CsSmSiS₄ in P2₁2₁2₁, at 300 K
functional: r2SCAN+rVV10
frequency at which the normalised accumulated lattice thermal conductivity reaches 50%: 35 cm⁻¹
frequency at which the normalised accumulated lattice thermal conductivity reaches 90%: 121 cm⁻¹

zinc orthoarsenite in Pbam, at 300 K
functional: r2SCAN
κL along a: 2.1 W/m·K
lattice thermal conductivity along [010]: 1.9 W/m·K
phonon thermal conductivity parallel to c: 2.1 W/m·K